First-principles data

iron(II) orthosilicate (Fe2SiO4) (No. 122) was studied in PBEsol+DMFT at 600 K, paramagnetic, where its largest single-axis instantaneous local moment from dynamical mean-field theory equals 3.89 μB, its largest long-time local moment (z component, paramagnetic DMFT) equals 3.87 μB and its paramagnetic DFT+DMFT gap equals 3.2 eV.
cobalt(II) niobate (CoNb2O6) (No. 136) was studied in r²SCAN+DMFT at 600 K, paramagnetic, where its largest single-axis instantaneous local moment from dynamical mean-field theory equals 2.86 μB, its largest long-time local moment (z component, paramagnetic DMFT) equals 2.83 μB and its paramagnetic DFT+DMFT gap equals 2.77 eV.
Within PBEsol+DMFT at 600 K, paramagnetic, Mg2V3S5 (No. 187) is found to have a largest single-axis instantaneous local moment from dynamical mean-field theory of 3.03 μB, a largest long-time local moment (z component, paramagnetic DMFT) of 2.89 μB and a paramagnetic DFT+DMFT gap of 0.8 eV.